Simulation summary

| compound | symmetry | case | observed | functional | remark | result |
|---|---|---|---|---|---|---|
| RbKMg2H6 | P4/mmm, no. 123 | - | - | r²SCAN | - | electron effective mass 0.37 m_e |
| RbTbS2(0001)/NaH(100) | - | - | - | r2SCAN+rVV10 | - | work of separation 0.126 J/m²; shortest distance across 3.00 Å; interface dipole -0.646 eV |
| CsZnInAs2 | P42/mmc, no. 131 | (1 0 3) slab | - | r2SCAN+rVV10 | - | surface energy 0.45 J/m2 |
| Ag2SeO3 | P21/c, no. 14 | conduction electrons | - | HSE06+SOC | - | highest power factor over relaxation time (300 K) 4.0 ×10¹⁰ W/(m K² s); highest power factor over relaxation time (600 K) 11 ×10¹⁰ W/(m K² s); highest power factor over relaxation time (900 K) 19 ×10¹⁰ W/(m K² s) |
| monoclinic GeAs | - | - | - | r2SCAN+SOC | The undoped crystal's own electrons and holes change the coefficient by 10 μV/K or more up to 10¹⁹ per cm³ at 900 K, and the second set's often at heavier doping and lower temperature too. Those values hang on the gap, and on giving electrons and holes the same relaxation time. r2SCAN usually makes a gap too narrow. HSE06 gives these bands a gap of 0.93 eV | undoped conductivity over relaxation time (600 K) 0.0091 ×10¹⁸ per Ω m s; undoped conductivity over relaxation time (900 K) 0.17 ×10¹⁸ per Ω m s |
| LiCl | P63/mmc, no. 194 | - | LiCl (Fm-3m): electronic permittivity 2.78; LiCl (NaCl type, Fm-3m): refractive index 1.662 (at 589 nm, 291 K) | r2SCAN+D3(BJ)-ATM | - | mean electronic relative permittivity 2.505; long-wavelength refractive index (mean over directions) 1.583; birefringence (extraordinary less ordinary index) 0.051 |
| Ba3Hf2ZrO9 | P-3m1, no. 164 | for T = 300 K | - | r²SCAN | - | lattice thermal conductivity within one 100 nm grain (a) 4.7 W/(m K); lattice thermal conductivity within one 100 nm grain (b) 4.7 W/(m K); lattice thermal conductivity within one 100 nm grain (c) 4.5 W/(m K) |
| CaNbSi2O7 | C2 | - | - | r2SCAN and HSE06 | - | elastic constant (C44) 74.5 GPa; elastic constant (C55) 95.5 GPa; elastic constant (C66) 66.1 GPa; elastic constant (C15) -21.8 GPa; elastic constant (C25) 39.8 GPa; elastic constant (C35) 8.7 GPa |